First-principles data

With DFT-HSE06, we obtain for barium niobium molybdenum oxide (Ba<sub>2</sub>NbMoO<sub>6</sub>) (Fm-3m) a total spin moment of 0.00 μB per formula unit.
With DFT-r2SCAN, we obtain for niobium oxide (Nb<sub>2</sub>O<sub>5</sub>) (C2) a total spin moment of 0.00 μB per formula unit.
Calculations on chromium titanium tantalum nitride (CrTi<sub>2</sub>TaN<sub>4</sub>) (P2/m) with r2SCAN-L (remark: another spin order may be lower) yield a total spin moment of 2.01 μB per formula unit.
Calculations on sodium cadmium phosphide (NaCd<sub>4</sub>P<sub>3</sub>) (R-3m) with DFT-r2SCAN yield a total spin moment of 0.00 μB per formula unit.